TmMoO4 (I4_1/amd, #141) was studied in r2SCAN, where its density ρ equals 6.62 g/cm^3 and its energy relative to the most stable decomposition products equals 155 meV/atom.